Calculated properties

At the r2SCAN level, MgHgZnF6 in P-31c shows a mean Bader charge (Mg) of 1.79 e, a mean Bader charge (Hg) of 1.40 e, a mean Bader charge (Zn) of 1.52 e and a mean Bader charge (F) of -0.78 e.
According to r2SCAN, Cu3Rh3Se8 in R-3m has a mean Bader charge (Cu) of 0.50 e, a mean Bader charge (Rh) of 0.36 e and a mean Bader charge (Se) of -0.32 e.
According to r²SCAN+rVV10, C4H7Al3FN2O12P3 in P-1 has a mean Bader charge (Al) of 2.61 e, a mean Bader charge (C) of 0.56 e, a mean Bader charge (P) of 3.93 e, a mean Bader charge (O) of -1.63 e, a mean Bader charge (N) of -1.34 e and a mean Bader charge (H) of 0.19 e.
At the r2SCAN level, Na7Al3O8 in P-1 shows a mean Bader charge (Na) of 0.86 e, a mean Bader charge (Al) of 2.54 e and a mean Bader charge (O) of -1.70 e.
According to r²SCAN+rVV10, NaBaScCl6 in P-31c has a mean Bader charge (Na) of 0.88 e, a mean Bader charge (Ba) of 1.66 e, a mean Bader charge (Sc) of 2.04 e and a mean Bader charge (Cl) of -0.76 e.
According to r²SCAN+rVV10, La2Se3 in Pnma has a mean Bader charge (La) of 1.83 e and a mean Bader charge (Se) of -1.22 e.
According to r2SCAN, Li2PmErSe4 in P2/m has a mean Bader charge (Li) of 0.91 e, a mean Bader charge (Pm) of 1.86 e, a mean Bader charge (Er) of 1.90 e and a mean Bader charge (Se) of -1.40 e.
According to r²SCAN+U, KNiAsF6 in P3 has a mean Bader charge (K) of 0.92 e, a mean Bader charge (Ni) of 1.48 e, a mean Bader charge (As) of 2.06 e and a mean Bader charge (F) of -0.74 e.
At the r2SCAN level, Ta6CrPt in I4/mmm shows a mean Bader charge (Ta) of 0.34 e, a mean Bader charge (Cr) of -0.12 e and a mean Bader charge (Pt) of -1.91 e.
According to r2SCAN, SrCu4BiP2 in P4/mmm has a mean Bader charge (Sr) of 1.45 e, a mean Bader charge (Cu) of 0.12 e, a mean Bader charge (Bi) of -0.03 e and a mean Bader charge (P) of -0.95 e.
According to r²SCAN+rVV10, KAmBr3 in Cmcm has a mean Bader charge (K) of 0.85 e, a mean Bader charge (Am) of 1.48 e and a mean Bader charge (Br) of -0.78 e.
At the r²SCAN+rVV10 level, Sr4CaSe5 in I4/mmm shows a mean Bader charge (Sr) of 1.50 e, a mean Bader charge (Ca) of 1.53 e and a mean Bader charge (Se) of -1.50 e.
According to r2SCAN, PbAuAsO4 in P2/c has a mean Bader charge (Pb) of 1.50 e, a mean Bader charge (Au) of 0.43 e, a mean Bader charge (As) of 2.81 e and a mean Bader charge (O) of -1.19 e.
According to r2SCAN, Li4Sr3As2P2 in Immm has a mean Bader charge (Li) of 0.86 e, a mean Bader charge (Sr) of 1.39 e, a mean Bader charge (As) of -2.29 e and a mean Bader charge (P) of -1.49 e.
According to r²SCAN+rVV10, CaFeB in P4/nmm has a mean Bader charge (Fe) of 0.05 e and a mean Bader charge (B) of -1.00 e.
At the r2SCAN level, BaRhCuSb2 in P4/nmm shows a mean Bader charge (Ba) of 1.27 e, a mean Bader charge (Rh) of -0.60 e, a mean Bader charge (Cu) of -0.15 e and a mean Bader charge (Sb) of -0.26 e.
At the r2SCAN level, Zn15Ga in P-6m2 shows a mean Bader charge (Zn) of 0.01 e and a mean Bader charge (Ga) of -0.08 e.
According to r²SCAN+rVV10, InGe2SbTe5 in P3m1 has a mean Bader charge (In) of 0.81 e, a mean Bader charge (Ge) of 0.37 e, a mean Bader charge (Sb) of 0.55 e and a mean Bader charge (Te) of -0.42 e.
At the r2SCAN level, CrNi12Cu3 in P4/mmm shows a mean Bader charge (Cr) of 0.87 e, a mean Bader charge (Ni) of -0.08 e and a mean Bader charge (Cu) of 0.04 e.
According to r2SCAN, CeNi5B2 in Immm has a mean Bader charge (Ce) of 1.47 e, a mean Bader charge (Ni) of -0.13 e and a mean Bader charge (B) of -0.42 e.
According to r²SCAN+rVV10, Ba2Cu in I4/mmm has a mean Bader charge (Ba) of 0.70 e and a mean Bader charge (Cu) of -1.41 e.
According to r2SCAN, Sr6Pd5O15 in C2 has a mean Bader charge (Sr) of 1.64 e, a mean Bader charge (Pd) of 1.25 e and a mean Bader charge (O) of -1.07 e.
According to r²SCAN+rVV10, Cs3AcPu2S6 in C2/m has a mean Bader charge (Cs) of 0.78 e, a mean Bader charge (Ac) of 2.05 e, a mean Bader charge (Pu) of 1.84 e and a mean Bader charge (S) of -1.35 e.
According to r2SCAN, Sc5PdIn4 in P4/mmm has a mean Bader charge (Sc) of 1.35 e, a mean Bader charge (Pd) of -1.73 e and a mean Bader charge (In) of -1.26 e.
According to r2SCAN, Y2Sc5Ir3 in Cmc21 has a mean Bader charge (Y) of 1.47 e, a mean Bader charge (Sc) of 1.40 e and a mean Bader charge (Ir) of -3.31 e.
According to r2SCAN, Pd6Au5Ge in Immm has a mean Bader charge (Pd) of 0.00 e, a mean Bader charge (Au) of -0.13 e and a mean Bader charge (Ge) of 0.61 e.
According to r²SCAN+U, CeIn3Cl6 in P21/c has a mean Bader charge (Ce) of 2.09 e, a mean Bader charge (In) of 0.81 e and a mean Bader charge (Cl) of -0.75 e.
At the r2SCAN level, BaTi4N6 in Cmcm shows a mean Bader charge (Ba) of 1.38 e, a mean Bader charge (Ti) of 2.04 e and a mean Bader charge (N) of -1.59 e.
According to r2SCAN, VMn4Co10Ge5 in R-3m has a mean Bader charge (V) of 1.06 e, a mean Bader charge (Mn) of 0.60 e, a mean Bader charge (Co) of -0.29 e and a mean Bader charge (Ge) of -0.12 e.
According to r²SCAN+rVV10, Na2LiSbCl6 in R3 has a mean Bader charge (Na) of 0.88 e, a mean Bader charge (Li) of 0.92 e, a mean Bader charge (Sb) of 1.70 e and a mean Bader charge (Cl) of -0.73 e.
According to r2SCAN, RhIrSi in F-43m has a mean Bader charge (Rh) of -0.46 e, a mean Bader charge (Ir) of -1.11 e and a mean Bader charge (Si) of 1.57 e.
According to r²SCAN+rVV10, RbK2LiI4 in Cmcm has a mean Bader charge (Rb) of 0.85 e, a mean Bader charge (K) of 0.82 e, a mean Bader charge (Li) of 0.89 e and a mean Bader charge (I) of -0.85 e.